First-principles data

BiGa2OF7 (Imm2, orthorhombic) by DFT (r2SCAN) -> position of the strongest Raman peak 354 1/cm, percentage share of the strongest Raman line in the spectrum's area 27, scattering efficiency per unit path length and solid angle of the strongest Raman peak 41 ×10⁻⁹ per cm per sr, Raman scattering efficiency dS/dΩ summed over all modes 150 ×10⁻⁹ per cm per sr, mean ε∞ 2.60
RbAuH (Cmmm, orthorhombic) by r2SCAN+rVV10 -> theoretical E_gap 0.43 eV
V(110) on ThO2(111) (fluorite structure) by r2SCAN+rVV10 (remark: this method failed a lab check: a work of adhesion's change between two substrates) -> interfacial cleavage energy 1.83 J m⁻², min(W_sep, 2γ_metal) 1.83 J m⁻², contact angle 112 °
Ge8Te7Se (R3m) by hybrid DFT (HSE06) -> theoretical E_gap 0.62 eV
SmCuPb (P63/mmc, hexagonal) by DFT (r2SCAN) -> single-crystal elastic constant C11 153 GPa, single-crystal elastic constant C12 60.9 GPa, single-crystal elastic constant C13 45.9 GPa, single-crystal elastic constant C33 83.3 GPa, single-crystal elastic constant C44 50.1 GPa
TaPt3Ni (C2/c) by SOGGA -> theoretical E_gap 0.00 eV
LaPd2Si3 (I4/mmm, tetragonal) by DFT (r2SCAN) -> spectral width of the indefinite-permittivity range 0.00 eV, interband ε2 averaged over 800–2500 nm 31
MgSc2Se4 spinel, point defect H_i, defect formation energy minimized over growth conditions by r2SCAN with HSE06 band edges -> E_form at the VBM (q = +1) 0.61 eV, E_form at the VBM (q = -1) 3.65 eV
K2VS3 (P-1, triclinic) by r2SCAN+rVV10 -> energy above hull (E_hull) 2 meV/atom, cohesive energy (E_coh) 4.05 eV/atom, calculated density 2.33 g/cm^3
Ba2LaF8 (Immm, orthorhombic) by DFT (r2SCAN) -> barium electric field gradient (Vzz) -7.02 ×10²¹ V/m², ηQ(Ba) 0.82, Ba quadrupolar coupling magnitude 40.0 MHz, frequency of the uppermost Ba NQR line 22.1 MHz, lanthanum electric field gradient (Vzz) 11.0 ×10²¹ V/m², ηQ(La) 0.28
VOF3 (P21/c, monoclinic) by r2SCAN+rVV10 -> vanadium electric field gradient (Vzz) -4.01 ×10²¹ V/m², ηQ(V) 0.77, V quadrupolar coupling magnitude 5.04 MHz, frequency of the uppermost V NQR line 1.01 MHz, oxygen electric field gradient (Vzz) -2.30 ×10²¹ V/m², ηQ(O) 0.82
BaCa5Mg6 (Cmmm, orthorhombic) by DFT (r2SCAN) -> modulus of rigidity 13.5 GPa, modulus of elasticity 34.2 GPa, Poisson's coefficient ν 0.26, calculated density 2.03 g/cm^3, bulk modulus 23.9 GPa, universal elastic anisotropy index 3.1
Y3PdAl3 (C2/m, monoclinic) by DFT (r2SCAN) -> shortest Pd–Al distance 2.52 Å, smallest aluminum–aluminum separation d_min 2.62 Å, shortest Y–Al distance 3.05 Å
BiMnSe2I (C2/m, monoclinic), at 300 kelvin by r2SCAN+rVV10 -> ω at 50% κph accumulation (100 nm grains) 40 1/cm, ω at 90% κph accumulation (100 nm grains) 120 1/cm
LiAgCrO4 (I-4, tetragonal), uniaxial [001] strain of +3.6% by revTPSS -> volume 14.8 Å³/atom
Bi2S6O21 (P-1, triclinic), free holes by HSE06 + SOC (remark: The holes are so heavy that they may hop rather than move in bands, which the calculation assumes) -> Seebeck coefficient at 900 K and a carrier concentration of 1e+18 cm⁻³ 816 μV K⁻¹, Seebeck coefficient at 900 K and a carrier concentration of 1e+19 cm⁻³ 618 μV K⁻¹, Seebeck coefficient at 900 K and a carrier concentration of 1e+20 cm⁻³ 420 μV K⁻¹, Seebeck coefficient at 900 K and a carrier concentration of 1e+21 cm⁻³ 228 μV K⁻¹
Ag2BeSiSe4 (I-4, tetragonal), point defect H_i, defect formation energy minimized over growth conditions by r2SCAN with HSE06 band edges -> E_form (EF at midgap) 1.89 eV
Zr2Ti2GeSi (P4mm, tetragonal), (001)-plane biaxial strain: +2% by DFT (PBEsol) -> lowest zone-center optical phonon frequency (negative if imaginary) 124.6 1/cm
Mn2GeTe4(101) surface (Pnma, orthorhombic) by r2SCAN+rVV10 -> work function Φ 5.04 eV
Fr3FeF6 (Fm-3m, cubic) by hybrid DFT (HSE06) -> max. abs. magnetic moment per Fe atom (within atomic spheres) 4.13 μ_B
BaHgGeSe4 (Ama2), (100) surface by r2SCAN+rVV10 -> surface formation energy 0.51 J m⁻²
NaHgSbS4 (I-4, tetragonal) by DFT (PBEsol) -> lowest zone-center optical phonon frequency (negative if imaginary) 33.14 1/cm, ε∞ (isotropic average) 5.241, mean long-wavelength refractive index 2.289, refractive index difference ne − no 0.035
(O2)Al2F7 (P-1, triclinic) by r2SCAN+rVV10 -> calculated density 3.00 g/cm^3, cohesive energy (E_coh) 4.62 eV/atom
Sr2ZnP2 (Ibam, orthorhombic), at 300 kelvin by r2SCAN+rVV10 -> ω at 50% κph accumulation (100 nm grains) 56 1/cm, ω at 90% κph accumulation (100 nm grains) 148 1/cm